According to r2SCAN, averaged at 300 K, ordered Ga0.75Al0.25S (space group P2_1/m) has a direction-averaged hole mass of 0.76 m_e.
According to r2SCAN, averaged at 300 K, PbBi12O20 sillenite has a direction-averaged hole mass of 1.31 m_e.